r2SCAN+rVV10 run on Rb2AgH3 (space group Fmmm) finished: Rb 4p orbital occupancy per atom = 6.0, occupied Rb 4p band center relative to the valence band maximum = -11.11 eV, Ag 4d orbital occupancy per atom = 9.9, occupied Ag 4d band center relative to the valence band maximum = -3.45 eV, H 1s orbital occupancy per atom = 1.5, occupied H 1s band center relative to the valence band maximum = -2.09 eV
HSE06 with spin–orbit coupling run on junction between GaSb0.875As0.125 and GaSb on GaSb(001) finished: conduction band lineup (GaSb measured from GaSb0.875As0.125) = 0.162 eV, valence band lineup (GaSb0.875As0.125 measured from GaSb) = -0.0111 eV, theoretical energy gap of GaSb0.875As0.125 = 0.438 eV, theoretical energy gap of GaSb = 0.589 eV
DFT-r2SCAN run on VCr2Fe (space group F-43m) finished: average Bader volume of V = 11.3 Å^3, average Bader volume of Cr = 13.2 Å^3, average Bader volume of Fe = 14.3 Å^3
DFT-r2SCAN run on ScCrAs2 (space group R-3m) finished: net magnetization = 0.73 μB per atom
DFT-r2SCAN run on Sc4Co5Al (space group P4/mmm) finished: elastic stiffness constant C11 = 200 GPa, elastic stiffness constant C12 = 63.4 GPa, elastic stiffness constant C13 = 53.7 GPa, elastic stiffness constant C33 = 228 GPa, elastic stiffness constant C44 = 60.6 GPa, elastic stiffness constant C66 = 86.1 GPa
DFT-HSE06 run on (101)-oriented Ti5GeSb2 surface (space group I4/mcm), film thickness 9.2 Å finished: theoretical energy gap = 0.00 eV
SevenNet-0 (machine-learned potential) run on Cd3Mg3S2Se4 (space group P3m1) finished: elastic stiffness constant C44 = 14.10 GPa, Hill-averaged Poisson ratio = 0.346, aggregate compressional wave velocity VP = 4.107 km/s, speed of sound (shear waves, polycrystal) = 1.995 km/s, Debye temperature from elastic wave velocities = 221.9 K
DFT-r2SCAN run on Hf2Ni2InSb (space group I-42d) finished: ε∞ = 19.8, ε_ionic = 5.25, refractive index n = 4.45, optical birefringence = 0.005, reflectance in the transparent region below the gap = 0.401, electronic polarizability = 23.1 Å³ per formula unit
r2SCAN with spin–orbit coupling run on MnAlSi (space group I4mm) (remark: The undoped crystal's own electrons and holes change the coefficient by 10 μV/K or more up to 10¹⁸ per cm³ at 600 K and up to 10¹⁹ at 900 K, and the second set's often at heavier doping and lower temperature too. Those values, of which some even have their sign reversed, hang on the gap, and on giving electrons and holes the same relaxation time. HSE06 gives these bands a gap of 2.00 eV) finished: intrinsic electrical conductivity in the a direction divided by the relaxation time at 600 K = 0.0059 ×10¹⁸ per Ω m s, intrinsic electrical conductivity in the a direction divided by the relaxation time at 900 K = 0.16 ×10¹⁸ per Ω m s, undoped electrical conductivity over relaxation time along the c axis at 600 K = 0.0038 ×10¹⁸ per Ω m s, undoped electrical conductivity over relaxation time along the c axis at 900 K = 0.12 ×10¹⁸ per Ω m s
r2SCAN+rVV10 run on Rb3Ge2I7 (space group I4/mmm) finished: Rb 4p orbital occupancy per atom = 6.0, occupied Rb 4p band center relative to the valence band maximum = -11.32 eV, Ge 4s orbital occupancy per atom = 1.9, occupied Ge 4s band center relative to the valence band maximum = -7.25 eV, Ge 4p orbital occupancy per atom = 2.0, I 5p orbital occupancy per atom = 5.4
DFT-HSE06 run on Li3BiSe3S (space group Cm) finished: lowest zone-centre optic mode frequency (negative when imaginary) = 59.19 cm⁻¹
HSE06+D3 run on La2Te2S (space group R-3m), +1.5% biaxial strain in the (0001) plane finished: out-of-plane strain normal to (0001) = -1.108 %
DFT-r2SCAN run on CaAu2Al (space group R-3m) finished: imaginary part of the interband dielectric function at 0.5 eV = 37, imaginary part of the interband dielectric function at 0.75 eV = 20, imaginary part of the interband dielectric function at 1 eV = 12, imaginary part of the interband dielectric function at 1.25 eV = 7.1, imaginary part of the interband dielectric function at 1.5 eV = 9.9, imaginary part of the interband dielectric function at 2 eV = 6.1
DFT-r2SCAN run on Ti6CN (space group C2/m) finished: absorptive part ε2 of the interband dielectric function averaged from 800 to 2500 nm = 25
r2SCAN+rVV10 shifted to the HSE06 gap run on ScUSe4 (space group P2/m) finished: n(0) = 2.78, ε∞ = 7.71, n(589 nm) = 3.38, static electronic birefringence = 0.476, birefringence Δn at 589 nm = 1.038, photon energy at which the direct absorption coefficient reaches 1 μm⁻¹ = 2.07 eV
DFT-r2SCAN run on Li2BeCl4 (space group I-42m) finished: E_form = -1.90 eV per atom; vs expt.: Li2BeCl4 (phase not stated): formation enthalpy = -1320 kJ/mol (298 K)